Within r²SCAN+rVV10 with HSE06 band edges, a zinc tin phosphide (100) [I-42d]/AlInP<sub>2</sub>(001) [P-4m2] [zincblende (100)] heterostructure, fit 3 (remark: not checked against measurements) is found to have a valence band offset of ZnSnP<sub>2</sub> with respect to AlInP<sub>2</sub> of 0.33 eV and a conduction band offset of ZnSnP<sub>2</sub> with respect to AlInP<sub>2</sub> of -0.14 eV. Within r²SCAN+rVV10 with HSE06 band edges, a rubidium tetrafluoroaluminate (100) [P4/mbm]/MgAl<sub>2</sub>C<sub>2</sub>(10-11) [P-3m1] heterostructure is found to have a valence band offset of RbAlF<sub>4</sub> with respect to MgAl<sub>2</sub>C<sub>2</sub> of -6.41 eV and a conduction band offset of RbAlF<sub>4</sub> with respect to MgAl<sub>2</sub>C<sub>2</sub> of 0.723 eV. Fm-3m KF(100) on I41/a SrMoO4(001) was studied in r²SCAN+rVV10 with HSE06 band edges, where its valence band offset of KF with respect to SrMoO<sub>4</sub> equals -1.12 eV and its conduction band offset of KF with respect to SrMoO<sub>4</sub> equals 2.09 eV. Within HSE06, I-42d CdGeAs2(110) on P-4m2 AlInAs2(112) [zincblende (110)], fit 3 (remark: not checked against measurements) is found to have a valence band offset of CdGeAs<sub>2</sub> with respect to AlInAs<sub>2</sub> of 0.21 eV and a conduction band offset of CdGeAs<sub>2</sub> with respect to AlInAs<sub>2</sub> of -0.74 eV.